Simulation summary

1. monoclinic osmium iron phosphide OsFeP4 [P2/m]: r2SCAN cell volume V 82.66 Å³, number of atoms in the cell 6
2. cubic zinc indium selenide ZnIn2Se4 [Fd-3m]: PBEsol cell volume V (Z = 8) 1371 Å³